Calculated properties

At the r2SCAN level, Co2AuZn3 (Cmmm) shows a cobalt site moment of 1.64 μB. At the r2SCAN+U+rVV10 level, MgMnCl₄ (R-3m) shows a manganese site moment of 4.49 μB. At the r2SCAN level, FeSb₂ (I4/mcm) shows an iron site moment of 2.84 μB and an antimony site moment of -0.04 μB. At the r2SCAN level, NiPt₂O₆ (P-31m) shows a nickel site moment of 1.75 μB, a platinum site moment of 0.25 μB and an oxygen site moment of 0.26 μB. At the r2SCAN level, SrCu7F12 (Im-3) shows a fluorine site moment of 0.04 μB. According to r2SCAN, NaCu(CO₃)₂ (R-3) has a copper site moment of 1.01 μB and an oxygen site moment of 0.12 μB. According to r2SCAN, CrPd₁₄Ge (P4/mmm) has a chromium site moment of 3.29 μB. At the r2SCAN level, V5Mn6Ga (Immm) shows a gallium site moment of -0.08 μB. According to r2SCAN+rVV10, Rb3AcNp2S6 (C2/m) has a neptunium site moment of 3.67 μB. According to r2SCAN, perovskite MnVO3 (Pnma) has a manganese site moment of 4.01 μB and a vanadium site moment of 1.01 μB. At the r2SCAN level, La₄AuGe (Pnma) shows a germanium site moment of -0.05 μB. At the r2SCAN+U level, Y₂NpPuO₈ (P-1) shows a neptunium site moment of 1.83 μB and a plutonium site moment of 2.92 μB.